First-principles data

PBEsol gives LiF (space group Fm-3m) a TO phonon at Γ of 300 cm⁻¹. Experimentally, it has a zone-centre TO phonon of 307 cm⁻¹ (cubic).
PBE+D3 predicts that RbFeMo2O8 (space group P-3m1, no. 164) (remark: D3 may have made this false; the highest polar mode's) has a TO phonon at Γ of 929 cm⁻¹.
PBE+U gives CrBr3 (space group R-3) (remark: the highest polar mode's) a TO phonon at Γ of 290 cm⁻¹.
rev-vdW-DF2 predicts that zincblende InAs (space group F-43m, no. 216) has a TO phonon at Γ of 203 cm⁻¹. Experiment gives InAs (F-43m) a zone-centre TO phonon of 218 cm⁻¹ (300 K, Raman).